Calculated properties

We ran DFT-r2SCAN on AlCuSc$_2$ [P4/mmm] and found that its unit-cell volume (4 atoms) is 73.50 Å³ and its volume per atom is 18.37 Å³.

We ran DFT-r2SCAN on Hf5Ti2B2 [Pmmn] and found that its unit-cell volume is 1240 Å³ and its number of formula units Z is 8.

We ran r2SCAN+rVV10 on Ca2PbUS6 [R3] and found that its unit-cell volume (hexagonal axes, Z = 3) is 782.4 Å³ and its volume per atom is 26.08 Å³.

When Y2TiAlO6 [P4/mmm] is calculated with DFT-PBE, the unit-cell volume is 110.3 Å³ and the number of formula units Z is 1.

When O$_2$Sr [I4/mmm] is calculated with DFT-r2SCAN, the unit-cell volume is 83.52 Å³ and the number of formula units Z is 2.

When A15 Ta3Si [Pm-3n] is calculated with DFT-r2SCAN, the unit-cell volume is 132.5 Å³ and the number of formula units Z is 2.

When Mg3ZnS4 [P-43m] is calculated with DFT-r2SCAN, the unit-cell volume (8 atoms) is 175.0 Å³.

We ran r2SCAN+rVV10 on PbSe$_2$ [P$\bar{3}$m1] and found that its unit-cell volume is 78.00 Å³ and its number of atoms in the cell is 3.

We ran DFT-PBE on AgCu$_2$Ga [F$\bar{4}$3m] and found that its unit-cell volume (Z = 4) is 230.4 Å³.

When Al$_2$As$_2$Ga$_{10}$Se$_{13}$Zn [Cm] is calculated with r2SCAN+rVV10, the unit-cell volume (56 atoms) is 1348 Å³.

When HfS$_2$Se$_2$Sn [P2/m] is calculated with r2SCAN+D3(BJ), the unit-cell volume is 147.1 Å³, the number of atoms in the cell is 6 and the volume per atom is 24.51 Å³.

We ran DFT-r2SCAN on CdMg$_2$S$_3$ [Cc] and found that its unit-cell volume is 564.6 Å³ and its number of atoms in the cell is 24.

We ran r2SCAN+rVV10 on BiCsKLi [R3m] and found that its unit-cell volume (hexagonal axes, Z = 3) is 505.4 Å³.

We ran DFT-PBEsol on AlCa$_2$Li [Fm$\bar{3}$m] and found that its unit-cell volume is 426.8 Å³ and its number of formula units Z is 4.

When BaO$_5$Ti$_2$ [C2/m] is calculated with SevenNet-l3i5 (machine-learned potential), the unit-cell volume is 631.4 Å³, the number of atoms in the cell is 48 and the volume per atom is 13.15 Å³.

We ran DFT-r2SCAN on Sr2Bi3Nb3O14 [P-1] and found that its unit-cell volume (44 atoms) is 685.5 Å³.

We ran DFT-PBEsol on A15 GeV$_3$ and found that its unit-cell volume is 104.1 Å³ and its number of atoms in the cell is 8.

When NSi$_3$Zr$_5$ [P6$_3$/mcm] is calculated with DFT-r2SCAN, the unit-cell volume (18 atoms) is 304.9 Å³.

We ran DFT-r2SCAN on AgO [Pm$\bar{3}$n] and found that its unit-cell volume is 208.0 Å³ and its number of formula units Z is 8.

We ran MACE-MPA-0 (machine-learned potential) on Cd$_2$GaLiSe$_4$ [I$\bar{4}$2m] and found that its unit-cell volume is 434.2 Å³ and its number of formula units Z is 2.

When In$_2$Ti [Cmmm] is calculated with MACE-MPA-0 (machine-learned potential), the unit-cell volume (12 atoms) is 244.6 Å³.

We ran DFT (LDA) on Mo$_4$TaW$_4$ [I4/mmm] and found that its unit-cell volume is 278.3 Å³ and its number of atoms in the cell is 18.

When P$_2$SiZn [P4/mmm] is calculated with MACE-MPA-0 (machine-learned potential), the unit-cell volume (4 atoms) is 61.73 Å³.

We ran DFT-PBE on FGaH$_2$ [P4/mmm] (remark: doubtful) and found that its unit-cell volume (Z = 1) is 47.05 Å³.

We ran DFT-r2SCAN on C$_{26}$Sc$_6$Ti$_{20}$W [R$\bar{3}$m] and found that its unit-cell volume (hexagonal axes) is 1720 Å³ and its number of atoms in the cell is 159.

When Ag2GeTe2Se [Cmc21] is calculated with r2SCAN+rVV10, the unit-cell volume is 691.4 Å³ and the number of atoms in the cell is 24.

We ran r2SCAN+rVV10 on CsO$_4$STl [P$\bar{3}$m1] and found that its unit-cell volume is 258.4 Å³ and its number of atoms in the cell is 14.

When S$_3$Sb$_2$ [Pnn2] is calculated with DFT-r2SCAN, the unit-cell volume (Z = 4) is 567.0 Å³.

We ran DFT-PBEsol on SiWZr [Fmmm] and found that its unit-cell volume (Z = 8) is 406.2 Å³ and its volume per atom is 16.93 Å³.

We ran HSE12s on CdMgSe$_2$ [Pmc2$_1$] and found that its unit-cell volume is 220.5 Å³ and its number of atoms in the cell is 8.

We ran DFT-r2SCAN on Rh$_4$TiZr$_3$ [P4/mmm] and found that its unit-cell volume is 134.7 Å³, its number of formula units Z is 1 and its volume per atom is 16.84 Å³.

We ran SCAN+rVV10 on MgSe$_2$Zn [P$\bar{4}$m2] and found that its unit-cell volume is 96.47 Å³ and its number of formula units Z is 1.